DFT results

derived from diffusion Monte Carlo on cohesion (with LDA's fixed nodes) and from the RPA on formation and cohesion (on r2SCAN's orbitals) predicts that Ba2Te3 [P-1] has a cohesive-energy deficit in the random-phase approximation (RPA) of 0.17 eV atom⁻¹.